With HSE06+SOC, we obtain for AlTaS<sub>4</sub> (space group #10) an intrinsic thermopower along the most conductive direction at 300 K of -932 μV K⁻¹, an intrinsic thermopower along the most conductive direction at 600 K of -534 μV K⁻¹, an intrinsic thermopower along the most conductive direction at 900 K of -372 μV K⁻¹, a 300 K undoped thermopower along the axis of second-highest σ of 662 μV K⁻¹, a 600 K undoped thermopower along the axis of second-highest σ of 355 μV K⁻¹ and a 900 K undoped thermopower along the axis of second-highest σ of 237 μV K⁻¹.

With HSE06+SOC, we obtain for wurtzite CuH a Seebeck tensor component S<sub>aa</sub> at 900 K without doping of 568 μV K⁻¹ and a thermoelectric power of the undoped crystal parallel to the c axis at 900 K of -403 μV K⁻¹.

Calculations on KCu<sub>3</sub>Se<sub>2</sub> (space group #12) with r²SCAN+SOC (remark: The undoped crystal's own electrons and holes change the coefficient by 10 μV/K or more up to 10¹⁹ per cm³ at 600 K and up to 10²⁰ at 900 K, and the second set's often at heavier doping and lower temperature too. Those values, of which some even have their sign reversed, hang on the gap, and on giving electrons and holes the same relaxation time. r2SCAN usually makes a gap too narrow. HSE06 gives these bands a gap of 1.02 eV) yield a thermoelectric power of the undoped crystal along its least conducting principal axis at 300 K of -560 μV K⁻¹, a thermoelectric power of the undoped crystal along its least conducting principal axis at 600 K of -263 μV K⁻¹ and a thermoelectric power of the undoped crystal along its least conducting principal axis at 900 K of -168 μV K⁻¹.

With HSE06, we obtain for half-Heusler HoPtSb a Seebeck coefficient at zero doping and T = 600 K of 222 μV K⁻¹ and a Seebeck coefficient at zero doping and T = 900 K of 168 μV K⁻¹.

With r²SCAN+SOC, we obtain for SnTeSe<sub>4</sub> (space group #10) (remark: The undoped crystal's own electrons and holes change the coefficient by 10 μV/K or more up to 10²⁰ per cm³ at 300 K, up to 10²⁰ at 600 K and up to 10²¹ at 900 K, and the second set's often at heavier doping and lower temperature too. Those values hang on the overlap, and on giving electrons and holes the same relaxation time. r2SCAN can close a real gap. HSE06 gives these bands a gap of 0.22 eV) a thermoelectric power of the undoped crystal along its least conducting principal axis at 300 K of 25 μV K⁻¹, a thermoelectric power of the undoped crystal along its least conducting principal axis at 600 K of 32 μV K⁻¹ and a thermoelectric power of the undoped crystal along its least conducting principal axis at 900 K of 16 μV K⁻¹.

With r²SCAN+SOC, we obtain for Hf2Ru3Sb2 (space group R3m) (remark: The undoped crystal's own electrons and holes change the coefficient by 10 μV/K or more up to 10¹⁸ per cm³ at 600 K and up to 10¹⁹ at 900 K, and the second set's often at heavier doping and lower temperature too. Those values hang on the gap, and on giving electrons and holes the same relaxation time. HSE06 gives these bands a gap of 1.05 eV) a Seebeck coefficient at zero doping and T = 600 K of 463 μV K⁻¹ and a Seebeck coefficient at zero doping and T = 900 K of 335 μV K⁻¹.

Calculations on ordered Ba<sub>0.5</sub>Sr<sub>0.5</sub>Te (space group #166) with r²SCAN+SOC yield a Seebeck tensor component S<sub>aa</sub> at 900 K without doping of -312 μV K⁻¹ and a thermoelectric power of the undoped crystal parallel to the c axis at 900 K of -304 μV K⁻¹.

Calculations on C14 HfAl2 (space group P63/mmc) with HSE06+SOC yield a Seebeck coefficient at zero doping and T = 300 K of -9 μV K⁻¹.

Calculations on CaTi<sub>2</sub>SnO<sub>6</sub> (space group #38) with r²SCAN+SOC yield a Seebeck tensor component S<sub>aa</sub> at 900 K without doping of -709 μV K⁻¹, a S<sub>b</sub> (undoped, 900 K) of -245 μV K⁻¹ and a thermoelectric power of the undoped crystal parallel to the c axis at 900 K of 1211 μV K⁻¹.

With r²SCAN+SOC, we obtain for VP<sub>2</sub> (space group #12) (remark: The undoped crystal's own electrons and holes change the coefficient by 10 μV/K or more up to 10²¹ per cm³ at 300 K, up to 10²¹ at 600 K and up to 10²¹ at 900 K, and the second set's often at heavier doping and lower temperature too. Those values, of which some even have their sign reversed, hang on the overlap, and on giving electrons and holes the same relaxation time. r2SCAN can close a real gap. HSE06 gives these bands no gap) a thermoelectric power of the undoped crystal along its least conducting principal axis at 300 K of 76 μV K⁻¹, a thermoelectric power of the undoped crystal along its least conducting principal axis at 600 K of 75 μV K⁻¹ and a thermoelectric power of the undoped crystal along its least conducting principal axis at 900 K of 70 μV K⁻¹.

Calculations on Sn2O3 (space group C2/m) with r²SCAN+SOC yield a Seebeck coefficient at zero doping and T = 900 K of -433 μV K⁻¹.

With HSE06+SOC, we obtain for Si2Se (space group Cmcm) a thermoelectric power of the undoped crystal parallel to the c axis at 300 K of -673 μV K⁻¹, a thermoelectric power of the undoped crystal parallel to the c axis at 600 K of -371 μV K⁻¹ and a thermoelectric power of the undoped crystal parallel to the c axis at 900 K of -266 μV K⁻¹.